Computed values

Formula  Symmetry  System  Theory  Remark  Result
SrCu6As2  P4/mmm  -  PET-OMAD-S (machine-learned potential)  -  C44 34.85 GPa; Poisson's ratio (Voigt–Reuss–Hill average) 0.326; polycrystalline longitudinal sound velocity 3.922 km s⁻¹; transverse elastic wave velocity in the polycrystal 1.993 km s⁻¹; Debye temperature from elastic wave velocities 266.6 K
GeSeS  P2/m, monoclinic  -  rVV10  without LO-TO splitting  ω_max(Γ) 315 cm-1
InRu2Y6(101)  Immm, orthorhombic  Ru termination above Y  DFT (r2SCAN)  -  vacuum work function 3.36 eV
2L-CuC2S2O6F6  -  -  r2SCAN+rVV10  -  interfacial work of separation 0.170 J/m^2; shear stiffness 12.3 GPa/nm; interlayer distance between facing atomic planes 2.38 angstrom
Ba2SrTi2O7  I4mm  -  r2SCAN+rVV10  -  net magnetic moment μ 0.00 μ_B/atom
ZnPt12Co3  P4/mmm, tetragonal  -  DFT (r2SCAN)  -  Drude plasma frequency 5.17 eV; rms electron group velocity at E_F 4.27 ×10⁵ m/s; product of resistivity and mean free path 8.69 ×10⁻¹⁶ Ω m²; lowest free-carrier plasma energy 4.93 eV; maximum Drude plasma frequency 5.28 eV; resistivity–mean free path product along the best axis 8.42 ×10⁻¹⁶ Ω m²
InY3O6  R-3, rhombohedral  -  r2SCAN+rVV10  -  net magnetic moment μ 0.00 μ_B/atom
TaTlS3  Pnma, orthorhombic  temperature: 600, bands: hse06, carriers: electrons, doping: 19  r2SCAN's bands fitted to HSE06's (with spin-orbit coupling)  -  SOC-included HSE06 gap of the input bands 0.92 eV
YBO2Se  Cmc21, orthorhombic  mobile holes (h⁺)  HSE06 with spin–orbit coupling  -  Seebeck coefficient at 600 K and a carrier concentration of 1e+18 cm⁻³ 587 μV/K; Seebeck coefficient at 600 K and a carrier concentration of 1e+19 cm⁻³ 389 μV/K; Seebeck coefficient at 600 K and a carrier concentration of 1e+20 cm⁻³ 192 μV/K; Seebeck coefficient at 600 K and a carrier concentration of 1e+21 cm⁻³ 34 μV/K
Sb(0001) on a C-terminated W2C(110) substrate  -  -  r2SCAN+rVV10  -  ideal work of separation (W_sep) 1.24 J/m^2; contact angle 0 deg; interface distance d_int 2.35 angstrom
Hf2WFe5B2  P4/mbm  -  DFT (r2SCAN)  -  NN Fe–B separation 2.08 angstrom; NN W–Fe separation 2.50 angstrom; NN Hf–B separation 2.59 angstrom
wurtzite AlN  P63mc, hexagonal  complex of interstitial N and an O dopant on a N site  DFT (r2SCAN)  O_N–N_i(-2) has rearranged away from the named sites  metastable ε(-1/-2) − E_v 2.23 eV
Mg2Ca7N6  C2/m, monoclinic  -  DFT (r2SCAN)  -  r.m.s. amplitude of vibration of calcium parallel to the a axis at 298 K 0.104 angstrom; u_rms(Ca) along b at 298 K 0.096 angstrom; root-mean-square displacement of calcium along the c axis at 298 K 0.102 angstrom; r.m.s. amplitude of vibration of magnesium parallel to the a axis at 298 K 0.081 angstrom; u_rms(Mg) along b at 298 K 0.083 angstrom; root-mean-square displacement of magnesium along the c axis at 298 K 0.089 angstrom
amorphous zirconium hafnium lanthanum oxynitride (Zr0.58Hf0.27La0.15O1.216N0.473)  -  -  r2SCAN+rVV10  a learned potential made the glass; this method failed its lab check; its conductivities tend to be low  AF thermal conductivity at 100 K 0.423 W/(m·K); AF thermal conductivity at 150 K 0.588 W/(m·K); AF thermal conductivity at 200 K 0.707 W/(m·K); AF thermal conductivity at 250 K 0.792 W/(m·K); AF thermal conductivity at 400 K 0.923 W/(m·K); AF thermal conductivity at 500 K 0.962 W/(m·K)
Gd2O2Te  I4/mmm, tetragonal  -  DFT (r2SCAN)  -  bandgap pressure coefficient α_P 20.3 meV/GPa; computed slope of E_g versus the natural logarithm of volume -1.65 eV; computed hydrostatic deformation potential of the lowest direct gap (dE/d ln V) -0.97 eV; normalized volume derivative of the magnetic moment, (V/M)(dM/dV) 0.01; bulk modulus −V(∂P/∂V) 81.2 GPa
Pd2Ag6Au  P42/mnm  -  DFT (r2SCAN)  -  DOS at the Fermi level 0.32 per eV per atom
Pd4Mo  I4/m, tetragonal  -  DFT (r2SCAN)  -  λ_e-ph 0.37; Σλ_ν/λ for the three lowest phonon branches (ν = 1–3) 25 %; superconducting critical temperature T_c 0.17 K; anisotropic superconducting transition temperature 0.19 K; Tc (McMillan) 0.19 K; T_c^AD 0.19 K
SrPd6Pt6  Immm  -  DFT (r2SCAN)  -  average Bader volume of Sr 16.6 Å³; average Bader volume of Pd 16.3 Å³; average Bader volume of Pt 17.4 Å³
α-V2Sr2O7  P-1, triclinic  -  DFT (r2SCAN)  -  vibrational free energy at 50 K 68 meV/atom; vibrational free energy at 100 K 66 meV/atom; vibrational free energy at 200 K 54 meV/atom; vibrational free energy at 298 K 35 meV/atom; vibrational free energy at 600 K -61 meV/atom; vibrational free energy at 1000 K -241 meV/atom
Cu2SiSeS2  Imm2  Si on Cu's site  r2SCAN with HSE06 band edges  further charges may be stable  number of singly occupied orbitals in the +3 charge state 0.00; number of singly occupied orbitals in the +1 charge state 0.00; number of singly occupied orbitals in the 0 charge state 1; number of singly occupied orbitals in the -1 charge state 0.00
AuP  Imma, orthorhombic  electron carriers  HSE06 with spin–orbit coupling  -  maximum PF/τ at 300 K 5.5 ×10¹⁰ W/(m K² s); maximum PF/τ at 600 K 24 ×10¹⁰ W/(m K² s); maximum PF/τ at 900 K 54 ×10¹⁰ W/(m K² s)
HfCe2Ca3N6  C2/m, monoclinic  -  DFT (r2SCAN)  -  electron effective mass for density of states calculations 10 m_0; effective conduction band density of states (300 K) 8.1e+20 cm^-3; energy separation between the two lowest conduction bands 0.00 eV; hole effective mass 1.5 m_0; hole DOS effective mass 3.4 m_0; effective density of states in the valence band at 300 K 1.6e+20 cm^-3
HfInNiTe3  P21/m, monoclinic  -  r2SCAN+rVV10  -  ⟨q_Bader⟩(Ni) -0.06 e; ⟨q_Bader⟩(In) 0.61 e; ⟨q_Bader⟩(Hf) 1.73 e; ⟨q_Bader⟩(Te) -0.76 e
amorphous Si50K30Zn20 oxide  -  -  r2SCAN+rVV10  a learned potential made the glass; the cells have voids  glass-limit thermal conductivity at 300 K from Cahill's formula 0.77 W/(m·K); Cahill–Pohl κ_min(T → ∞) 0.83 W/(m·K); longitudinal sound velocity v_l 4.40 km s⁻¹; transverse sound speed c_T 2.50 km s⁻¹